| Compound | Symmetry | Case | Functional | Ratio of the lowest phonon gap's upper edge to its lower (1 if there is no gap) by a learned potential | Zero-point energy by a learned potential [meV per atom] | Vibrational entropy at 298 K by a learned potential [J/(mol K)] | Mean frequency of Na's vibrations by a learned potential [cm⁻¹] | Root-mean-square displacement of Na along one axis at 298 K by a learned potential [Å] |
|---|---|---|---|---|---|---|---|---|
| NaAlSiSe4 | I222 | element: Na | a learned potential, harmonic, on a structure that the potential relaxed and DFT didn't | 1.04 | 36.2 | 247.1 | 94 | 0.262 |